Simulation summary

Formula  Space group  Functional  Unit cell volume [Å³]  Number of formula units Z
CsSrH2F  #123  DFT (r2SCAN)  111.9  1